{"formula": "D022 NbPd3", "sg": "I4/mmm, tetragonal", "xc": "HSE06 hybrid DFT", "DOS within ~0.4 eV of EF [states/eV per atom]": 0.355}
{"formula": "Ti8Fe3Ag", "sg": "P4/mmm", "xc": "HSE06 hybrid DFT", "DOS within ~0.4 eV of EF [states/eV per atom]": 0.584}
{"formula": "Ca2RhPd3Ge4", "sg": "P-4m2, tetragonal", "case": "Li_Pd (5-fold site), with 16.7% lithium", "xc": "r2SCAN meta-GGA", "DOS within ~0.4 eV of EF [states/eV per atom]": 0.416}
{"formula": "TiVW4N6", "sg": "Pm, monoclinic", "case": "neutral Va_W (site 2 of 4), 24 atoms/cell", "xc": "rev-vdW-DF2", "DOS within ~0.4 eV of EF [states/eV per atom]": 0.210}
{"formula": "Zr2PtSiGe", "sg": "I4/m, tetragonal", "case": "with the lattice vectors of Ti2PtSiGe", "xc": "N12", "DOS within ~0.4 eV of EF [states/eV per atom]": 0.419}
{"formula": "La2Ir3NiP4", "sg": "P-4m2", "case": "neutral Ir vacancy (5-fold site), 40-atom cell", "xc": "OFR2", "DOS within ~0.4 eV of EF [states/eV per atom]": 0.490}
{"formula": "Ni6CoSi7", "sg": "P4/mmm, tetragonal", "xc": "MGGAC", "DOS within ~0.4 eV of EF [states/eV per atom]": 0.325}
{"formula": "Y3PdCu2", "sg": "P4/mmm, tetragonal", "xc": "r2SCAN meta-GGA", "DOS within ~0.4 eV of EF [states/eV per atom]": 0.664}
{"formula": "Zr5PtFe4", "sg": "P4/mmm", "case": "spins alternating (100) planes", "xc": "GGA-PBEsol", "DOS within ~0.4 eV of EF [states/eV per atom]": 0.769, "maximum atom-resolved spin moment [Bohr magnetons]": 0.000, "E − EFM (reference started ferromagnetic) [meV per Fe atom]": -3.11}
{"formula": "ZrTi2SnSe8", "sg": "C2/m, monoclinic", "xc": "rVV10", "DOS within ~0.4 eV of EF [states/eV per atom]": 0.340}
{"formula": "ZrAuIn", "sg": "P-43m", "xc": "optB86b-vdW", "DOS within ~0.4 eV of EF [states/eV per atom]": 0.829}
{"formula": "Fe5GaAl2", "sg": "I4/mmm, tetragonal", "case": "neutral Al_Ga, 32 atoms/cell", "xc": "optB88-vdW", "DOS within ~0.4 eV of EF [states/eV per atom]": 1.022, "degree of spin polarisation around EF [%]": -25.80, "total spin moment per cell [Bohr magnetons]": 17.11, "maximum atom-resolved spin moment [Bohr magnetons]": 2.121}